DFT results

compound; symmetry; system; method; remark; result
OY(02-21) surface; R-3m; -; r²SCAN; -; surface energy γ 1.07 J m-2
AlKSb4; Pnma; -; r²SCAN+rVV10; -; "energy above the convex hull 0.0 meV per atom; cohesive energy per atom 2.95 eV/atom; mass density 4.66 g/cm3; SOC-corrected formation energy -0.304 eV/atom"
Pd6Cu2Si; P42/mnm; -; r²SCAN; -; "average Bader volume of Pd 15.6 Å³; average Bader volume of Cu 10.7 Å³; average Bader volume of Si 9.6 Å³"
O3SnSr; Imma; O_i; HSE06; The perfect crystal gains by a distortion that a defect or a carrier set off in another calculation, so it is probably unstable at 0 K, and these numbers are for the undistorted form; "zero-phonon line energy E_ZPL for capture of an electron by the defect with charge +1 2.55 eV; Franck–Condon shift for electron capture at charge +1 1.42 eV; average phonon energy ⟨ħω⟩ for electron trapping at a defect of charge +1 108 meV; classical energy barrier to non-radiative electron capture by the defect in charge state +1 0.22 eV; Eem (radiative e⁻ capture, initial charge +1) 1.12 eV; luminescence band width at 300 K for capture of an electron by the defect with charge +1 0.94 eV"
CuGeLa; P63/mmc; -; r²SCAN; -; "interband imaginary permittivity ε″ at 0.5 eV 6.1; interband imaginary permittivity ε″ at 0.75 eV 14; interband imaginary permittivity ε″ at 1 eV 28; interband imaginary permittivity ε″ at 1.25 eV 34; interband imaginary permittivity ε″ at 1.5 eV 23; interband imaginary permittivity ε″ at 2 eV 14"
Cl3I4TeV3; Cm; -; r²SCAN+U+rVV10 shifted to the HSE06 gap; -; "static index of refraction (electronic only) 2.65; high-frequency dielectric constant ε∞ 7.02; index of refraction n for 589 nm light 2.21; long-wavelength Δn 0.419; refractive-index anisotropy at 589 nm 0.185; direct optical absorption onset E_onset at 1 μm⁻¹ 1.27 eV"
PdAl4Si; R-3m; -; r²SCAN; -; bulk modulus K 99 GPa
Ti3Zn2Ga; Cmmm; -; r²SCAN+D3(BJ); -; ΔHf -0.36 eV/atom
AlFe3Zr2; P63/mmc; -; PBEsol; -; "maximum spin polarization of the phonon-limited current over all directions 0.00 %; absolute value of the average spin polarisation of the phonon-limited current 0.00 %; intrinsic (phonon-limited) resistivity along the easy transport direction at 300 K 101.75 uOhm cm"
cubic TaN(100)/B(01-12) Schottky contact; -; -; r²SCAN+rVV10 with HSE06 band edges; this method failed a lab check: a barrier's change between two metals on one substrate; "Schottky barrier height for electrons 1.55 eV; Schottky barrier height for holes 0.50 eV"
CuNi3Y2; P63/mmc; neutral V_Ni, 36-atom cell; PBEsol; -; N(E) within ~0.4 eV of EF 0.633 states/eV per atom
CuRh2RuZr8; I4/mmm; -; PBEsol; -; ΔHf -0.41 eV/atom
Au4GaMg5; P4/mmm; -; r²SCAN; -; atomic volume 17.7 A^3/atom
BaFeH8Mg2(10-11) surface; P-3m1; outermost layer a half layer of Ba, subsurface 2 H; r²SCAN; -; surface energy γ 0.77 J m-2
MgNiO2; P4/mmm; -; r²SCAN+U; -; "average phonon frequency of the Mg atoms 347 cm^-1; average phonon frequency of the Ni atoms 234 cm^-1; average phonon frequency of the O atoms 439 cm^-1"
Al3InTe4; P63mc; -; r²SCAN and r²SCAN+rVV10; signs depend on the cell's orientation; "linear electrooptic coefficient r33 (electronic only) -1.23 pm/V; linear electrooptic coefficient r13 (electronic only) 0.01 pm/V; linear electrooptic coefficient r51 (electronic only) 0.02 pm/V"
wolframite InO4Ta; -; O_i; r²SCAN with HSE06 band edges; -; "number of unpaired electrons in the +2 charge state 0.00; number of unpaired electrons in the +1 charge state 1; number of unpaired electrons in the 0 charge state 0.00; number of unpaired electrons in the -2 charge state 0.00"
Al2BLuOs2; P4/mmm; -; PBEsol; -; "second-order elastic constant C44 58.32 GPa; νH 0.267; vL (polycrystal) 5.227 km s⁻¹; aggregate shear-wave velocity VS 2.946 km s⁻¹; Debye temperature derived from elastic moduli 391.7 K"
BeS4Zn3; I-42m; S_i migration, path: the easiest; r²SCAN on a learned potential's paths; -; barrier height for migration 0.32 eV
MgFeB4; Pbam; -; r²SCAN; -; "iron 3d occupation number per atom 6.8; occupied Fe 3d band center relative to the Fermi level -2.71 eV; boron 2p occupation number per atom 2.8; occupied B 2p band center relative to the Fermi level -4.95 eV"
O2Tc; P21/c; -; r²SCAN; -; "b-axis hole effective mass 1.8 mₑ; hole effective mass at 21° from the a* axis 2.0 mₑ; hole effective mass at 21° from the c axis 2.8 mₑ"
Ir3Mn; I4/mmm; spins parallel; HSE06; -; net magnetization 1.04 μ_B/atom
KMn7O12; Im-3; -; phonons alone in PBEsol, with the spins held in order, at 300 K; -; phonon-limited electrical resistivity at 300 K 111.38 uOhm cm
Cu2O5Pb3; Immm; -; LDA; -; N(E) within ~0.2 eV of EF 0.269 states/eV per atom